First-principles data

Calculations on the cesium cerium bromide Cs2CeBr5 (No. 62) with r2SCAN+U yield a net moment of 1.00 μB/formula unit.
With r2SCAN, we obtain for the barium zinc osmium oxide Ba3ZnOs2O9 (No. 164) a total magnetic moment per formula unit of 0.00 μB.
With r2SCAN, we obtain for Lu2NiB3C3Bi (No. 146) a magnetic moment of 0.00 μB per formula unit.
Calculations on the lithium indium oxide Li4InO2 (No. 164) with r2SCAN yield a magnetic moment of 0.00 μB/formula unit.
With r2SCAN+rVV10, we obtain for the mercury zinc chloride HgZn2Cl6 (No. 1) a net magnetic moment of 0.00 μB/formula unit.
With HSE06, we obtain for Cu7Mo3O15(ClO4)(OH) (No. 1) (remark: the magnetic order is undecided) a total spin moment of 1.00 μB per formula unit.
With r2SCANh, we obtain for Hf5Zr15O37S (P1) a total magnetic moment of 0.00 μB/formula unit.
Calculations on the yttrium platinum boride YPt2B (No. 180) with r2SCAN yield a M_tot per f.u. of 0.00 Bohr magnetons.
With HSE06, we obtain for the barium strontium lanthanum oxide BaSrLa4O8 (No. 26) a net magnetic moment of 0.00 μB per formula unit.
Calculations on the indium selenide In2Se5 (No. 9) with r2SCAN+rVV10 yield a magnetic moment per formula unit of 0.00 μB.
With r2SCANh, we obtain for LaBiOSe2 (No. 129) a magnetic moment per formula unit of 0.00 μB.
With r2SCAN, we obtain for inverse Heusler Fe2RhGe a total spin moment per formula unit of 5.43 μB.
With r2SCAN+rVV10, we obtain for the cesium carbide Cs3C14 (No. 164) a net magnetic moment of 0.00 μB per formula unit.
With r2SCAN, we obtain for BaSiO3 (No. 19) a net moment of 0.00 μB/formula unit.
With r2SCAN+rVV10, we obtain for the hafnium zirconium chromium nitride Hf2ZrCrN4 (No. 47) (remark: another spin order may be lower) a net magnetic moment of 2.87 μB per formula unit.
Calculations on the manganese telluride MnTe (No. 194) with LDA (VWN) yield a net moment of 0.00 μB/formula unit.